1. Nd2NiO4 (Cmce): r2SCAN antiferromagnetic ordering temperature in the absence of 4f moments 235 K, magnetic ordering temperature in the mean-field approximation with 4f moments omitted 535 K, Curie–Weiss temperature excluding 4f moments -491 K